{"formula": "La2Pt4Ga3Bi", "sg": "#115", "xc": "r2SCAN meta-GGA", "La 5d partial density of states at the Fermi level per eV per La atom": 0.69, "La 4f partial density of states at the Fermi level per eV per La atom": 0.076, "Pt 5d partial density of states at the Fermi level per eV per Pt atom": 0.30, "Ga 4s partial density of states at the Fermi level per eV per Ga atom": 0.079, "Ga 4p partial density of states at the Fermi level per eV per Ga atom": 0.44, "Bi 6s partial density of states at the Fermi level per eV per Bi atom": 0.046}
{"formula": "Ag2Zn6Ga3", "sg": "#2", "xc": "r2SCAN meta-GGA", "Ag 4d partial density of states at the Fermi level per eV per Ag atom": 0.050, "Zn 3d partial density of states at the Fermi level per eV per Zn atom": 0.008, "Ga 4s partial density of states at the Fermi level per eV per Ga atom": 0.081, "Ga 4p partial density of states at the Fermi level per eV per Ga atom": 0.33}
{"formula": "W5Rh6Pt", "sg": "#71", "xc": "r2SCAN meta-GGA", "W 5d partial density of states at the Fermi level per eV per W atom": 0.56, "Rh 4d partial density of states at the Fermi level per eV per Rh atom": 0.40, "Pt 5d partial density of states at the Fermi level per eV per Pt atom": 0.49}
{"formula": "CrCoAs", "sg": "#189", "xc": "r2SCAN meta-GGA", "Cr 3d partial density of states at the Fermi level per eV per Cr atom": 0.21, "Co 3d partial density of states at the Fermi level per eV per Co atom": 0.75, "As 4s partial density of states at the Fermi level per eV per As atom": 0.022, "As 4p partial density of states at the Fermi level per eV per As atom": 0.085}
{"formula": "HfPdGe", "sg": "#189", "xc": "r2SCAN meta-GGA", "Hf 5d partial density of states at the Fermi level per eV per Hf atom": 0.42, "Pd 4d partial density of states at the Fermi level per eV per Pd atom": 0.13, "Ge 4s partial density of states at the Fermi level per eV per Ge atom": 0.003, "Ge 4p partial density of states at the Fermi level per eV per Ge atom": 0.15}
{"formula": "CrRh4AuGa2", "sg": "#123", "xc": "r2SCAN meta-GGA", "Cr 3d partial density of states at the Fermi level per eV per Cr atom": 0.28, "Rh 4d partial density of states at the Fermi level per eV per Rh atom": 0.48, "Au 5d partial density of states at the Fermi level per eV per Au atom": 0.19, "Ga 4s partial density of states at the Fermi level per eV per Ga atom": 0.021, "Ga 4p partial density of states at the Fermi level per eV per Ga atom": 0.14}
{"formula": "Zr3RhSe", "sg": "#63", "xc": "r2SCAN meta-GGA", "Zr 4d partial density of states at the Fermi level per eV per Zr atom": 0.53, "Rh 4d partial density of states at the Fermi level per eV per Rh atom": 0.24, "Se 4p partial density of states at the Fermi level per eV per Se atom": 0.050}
{"formula": "NiCuZn4", "sg": "#12", "xc": "r2SCAN meta-GGA", "Ni 3d partial density of states at the Fermi level per eV per Ni atom": 0.50, "Cu 3d partial density of states at the Fermi level per eV per Cu atom": 0.057, "Zn 3d partial density of states at the Fermi level per eV per Zn atom": 0.006}